Computed values

crystal & space group & method & remark & result \\
\hline
Na$_2$HfSe$_2$S & C2/m & r²SCAN & - & unit cell volume (Z = 4) 543.4 Å³ \\
NaMg$_4$Sn$_2$ & P4$_2$/mnm & r²SCAN & - & unit cell volume (14 atoms) 362.6 Å³ \\
TiTaNbNi9 & P4mm & MACE-MPA-0 (machine-learned potential) & - & conventional cell volume 147.2 Å³; number of formula units Z 1; volume per atom 12.27 Å³ \\
IrPt & Pm-3m & PBEsol & - & volume of the unit cell 29.71 Å³; number of atoms in the cell 2 \\
MgGa$_3$ & P4/mmm & r²SCAN & - & cell volume 70.84 Å³; number of formula units Z 1; volume per atom 17.71 Å³ \\
Cr$_4$N & Pm-3m & MS-PBEl & - & conventional cell volume (Z = 1) 52.84 Å³ \\
ZrTiPd & Amm2 & r²SCAN & - & cell volume V 433.9 Å³; number of atoms in the cell 24 \\
Ag2CuAsO4 & I-4 & MACE-MPA-0 (machine-learned potential) & - & conventional cell volume (Z = 2) 234.7 Å³; volume per atom 14.67 Å³ \\
C$_2$H$_{10}$AlN & P2$_1$/c & r2SCAN+rVV10 & - & unit cell volume (56 atoms) 502.3 Å³ \\
iridium trisilicide (IrSi$_3$) & P6$_3$mc & optB86b-vdW & - & conventional cell volume (Z = 2) 125.6 Å³ \\
PbMn$_2$SeTe$_2$ & P3m1 & PBEsol & not the ground state & conventional cell volume (Z = 1) 189.5 Å³ \\
Sc$_4$NiAg$_3$ & P4/mmm & r²SCAN & - & unit cell volume 150.3 Å³; number of formula units Z 1 \\
LaTiIr$_2$Ga & I-4m2 & r²SCAN & - & cell volume 193.3 Å³; number of atoms in the cell 10; volume per atom 19.33 Å³ \\
CaInGaO$_4$ & Cmcm & r²SCAN & - & volume of the conventional unit cell (28 atoms) 385.6 Å³; volume per atom 13.77 Å³ \\
K$_2$NiN$_2$H$_2$ & C2/m & r2SCAN+rVV10 & - & unit cell volume (14 atoms) 218.0 Å³ \\
HfTa2NbC4 & Pmm2 & r²SCAN & - & unit cell volume 91.63 Å³; number of formula units Z 1 \\